Calculated properties

ZrTaSe4 [P-3m1]
functional: HSE06+D3(BJ)
calculated band gap E_g: 0.00 eV

Sr3Rh(CN)3 [P6_3/m]
functional: hybrid DFT (HSE06)
calculated band gap E_g: 1.44 eV

Pb3SnS4 [R-3m], biaxially strained by +1.2% in the (0001) plane
functional: hybrid DFT (HSE06)
calculated band gap E_g: 0.42 eV

SnB5O7F3 [Cmc2_1]
functional: DFT (r2SCAN)
calculated band gap E_g: 5.40 eV